* As2SeS2 (space group #31), window: 150 450: HSE06+D3 position of the strongest Raman peak between 150 and 450 cm⁻¹ (HSE06) 264 cm-1, HSE06 Raman efficiency of the most intense line between 150 and 450 cm⁻¹ 4083.3 10⁻⁹ per cm and steradian, sum of HSE06 scattering efficiencies of all Raman peaks from 150 to 450 cm⁻¹ excluding longitudinal optical phonons 12709.3 10⁻⁹ per cm and steradian, area of the dominant Raman band in the 150–450 cm⁻¹ window normalised to the whole-spectrum area, from the HSE06 hybrid functional 27 %, highest Γ-point phonon frequency without LO–TO splitting (HSE06) 400 cm-1